Computed values

HfMo₂Be₉ in R3̄m by r²SCAN → principal EFG component V_zz at the Hf site -14.7 ×10²¹ V/m², asymmetry parameter of the electric field gradient at Hf 0.00, modulus of the hafnium nuclear quadrupole coupling e²Qq/h 1196 MHz, highest ν_NQR(Hf) 256 MHz, principal EFG component V_zz at the Mo site 4.09 ×10²¹ V/m², asymmetry parameter of the electric field gradient at Mo 0.00
BeHgSiGeAs₄ in I4̄, SL with (m, n) = (1, 1) by HSE → mean atomic volume 22 Å^3/atom
K₂NaCaCl₅ in Cmc2₁ by r2SCAN+rVV10 → energy above the convex hull 36 meV/atom, atomisation energy per atom 3.72 eV per atom, ρ_calc 2.15 g/cm3
AlPO₄ (aluminium orthophosphate) in P2₁, hole carriers by HSE06 + spin-orbit coupling → 300 K Seebeck coefficient when doped to 1e+18 carriers per cubic centimeter 707 uV/K, 300 K Seebeck coefficient when doped to 1e+19 carriers per cubic centimeter 508 uV/K, 300 K Seebeck coefficient when doped to 1e+20 carriers per cubic centimeter 310 uV/K, 300 K Seebeck coefficient when doped to 1e+21 carriers per cubic centimeter 121 uV/K
Bi₂NiO₅ in P1̄ by r2SCAN+U+rVV10 → largest atom-resolved magnetic moment 1.67 μ_B, volume magnetization μ_0M 0.00 T, magnetic energy difference ΔE = E_other − E_FM (lowest-energy other order) -1 meV per magnetic atom
Pb2PdBr6 in P21/c, electrons by r2SCAN + spin-orbit coupling (remark: The undoped crystal's own electrons and holes change the coefficient by 10 μV/K or more up to 10¹⁸ per cm³ at 900 K, and the second set's often at heavier doping and lower temperature too. Those values hang on the gap, and on giving electrons and holes the same relaxation time. r2SCAN usually makes a gap too narrow. HSE06 gives these bands a gap of 2.34 eV) → peak τ-scaled power factor σS²/τ at 300 K 11 ×10¹⁰ W/(m K² s), peak τ-scaled power factor σS²/τ at 600 K 11 ×10¹⁰ W/(m K² s), peak τ-scaled power factor σS²/τ at 900 K 8.9 ×10¹⁰ W/(m K² s)
Ag₂CuMnO₄ in C2/m by r2SCAN+U → ρ_calc 6.83 g/cm3, energy relative to competing phases -42 meV/atom
TlGd₂CuO₄ in P2₁/m by r2SCAN+U+rVV10 → largest atom-resolved magnetic moment 6.85 μ_B, volume magnetization μ_0M 0.00 T, magnetic energy difference ΔE = E_other − E_FM (lowest-energy other order) -5 meV per magnetic atom